Simulation summary

Formula; Symmetry; Functional; Result; lab value
CdLuCsS3; Cmcm; hybrid DFT (HSE06); computed minimum direct energy gap 3.76 eV; -
ZnBe3O4; Pmn21; hybrid DFT (HSE06); "computed minimum direct energy gap 6.38 eV; density 4.11 g cm⁻³; energy relative to competing phases 53 meV per atom"; -
IrAsSe; P213; hybrid DFT (HSE06); computed minimum direct energy gap 2.53 eV; -
ordered Ba2CdSb0.5As1.5; Cm; hybrid DFT (HSE06); computed minimum direct energy gap 1.08 eV; -
PdGeS; Pca21; hybrid DFT (HSE06); computed minimum direct energy gap 0.97 eV; -
ilmenite sodium metaantimonate; R-3; hybrid DFT (HSE06); computed minimum direct energy gap 4.86 eV; band gap 3.6 eV (ilmenite)
PtS2Cl6; P-1; hybrid DFT (HSE06); computed minimum direct energy gap 3.07 eV; -
NbTl3S4; I-43m; DFT (r2SCAN); computed minimum direct energy gap 2.73 eV; optical gap 2.5 eV (optical transmittance edge)
NbAuBa2O6; I4/m; hybrid DFT (HSE06); "computed minimum direct energy gap 2.42 eV; density 7.48 g cm⁻³; energy relative to competing phases 87 meV per atom"; -
Pb2Cs3F9; R3m; hybrid DFT (HSE06); computed minimum direct energy gap 2.94 eV; -
OsY6I10; P-1; hybrid DFT (HSE06); "computed minimum direct energy gap 0.74 eV; computed band gap with SOC 0.67 eV"; -
monoclinic WCdSr2O6; -; hybrid DFT (HSE06); computed minimum direct energy gap 4.76 eV; -